Simulation summary

According to r²SCAN, MoWN (Pmmn) has an average distance d_avg from W to the 2 nearest atoms of 2.114 angstrom.